First-principles data

When Ca<sub>5</sub>Si<sub>3</sub> on Ge(111) is calculated with DFT-r2SCAN, the interface energy E<sub>int</sub> is 0.0234 J/m².
We ran DFT-r2SCAN on ErAs on GaN(000-1) and found that its interface energy E<sub>int</sub> is 1.62 J/m².